Computed values

| Compound | Symmetry | Method | Energy above the ground-state hull [meV atom⁻¹] | Cohesive energy of the solid [eV per atom] | Mass density [g/cc] |
|---|---|---|---|---|---|
| C6H11NO3 | P21, monoclinic | r2SCAN+rVV10 | 147 | 4.48 | 1.50 |